Computed values

intermetallic Cs2HfBi2 [Ibam] was studied in r2SCAN+rVV10 shifted to the HSE06 gap, where its calculated absorption onset energy minus bandgap equals 0.30 eV, its direct-transition absorption onset at α = 10 × 10⁴ cm⁻¹ equals 1.26 eV, its direct absorption coefficient at 589 nm equals 16 per μm and its photovoltaic efficiency limit of a 0.5 μm film from direct optical transitions equals 17.5 %.